Calculated properties

DFT-r2SCAN run on Tb3InC (Pm-3m) (remark: 4f moments left out) finished: magnetic moment = 0.00 μB/formula unit
DFT-r2SCAN run on Sc4CP2 (Pbam) finished: magnetic moment = 1.22 μB/formula unit
r²SCAN+rVV10 run on HfSe2I2 (C2/m) finished: magnetic moment = 0.00 μB/formula unit
DFT-r2SCAN run on TbTi2Ga4 (I4/mmm) (remark: 4f moments left out) finished: magnetic moment = 0.00 μB/formula unit
DFT-r2SCAN run on Ta4W3Ru (Pmmm) finished: magnetic moment = 0.00 μB/formula unit
rev-vdW-DF2 run on Ta2CrS6 (P-31m) finished: magnetic moment = 2.00 μB/formula unit
DFT-r2SCAN run on Sc6NiSi2 (P-62m) finished: magnetic moment = 3.19 μB/formula unit
BLYP run on CoAu6In2 (C2/m) (remark: another spin order may be lower) finished: magnetic moment = 1.63 μB/formula unit
r²SCAN+rVV10 run on Y4N3 (R-3m) finished: magnetic moment = 0.00 μB/formula unit
PW91 run on Pt3Pd2Ni2 (R3m) (remark: another spin order may be lower) finished: magnetic moment = 2.57 μB/formula unit
TASK run on neptunium monosulfide (NpS) (Fm-3m) (remark: another spin order may be lower) finished: magnetic moment = 4.47 μB/formula unit
DFT-r2SCAN run on TaRhZn (P6_3/mmc) finished: magnetic moment = 0.00 μB/formula unit
DFT-r2SCAN run on Li3GdSb2 (P-3m1) finished: magnetic moment = 0.00 μB/formula unit
DFT-r2SCAN run on Ti5Re2B6 (Cmmm) finished: magnetic moment = 0.00 μB/formula unit
DFT-HSE06 run on sodium metathioantimonite (NaSbS2) (Pc) finished: magnetic moment = 0.00 μB/formula unit
DFT-HSE06 run on Zn2MnWO6 (P2_1/c) (remark: other calculations of this phase find no net moment) finished: magnetic moment = 5.0 μB/formula unit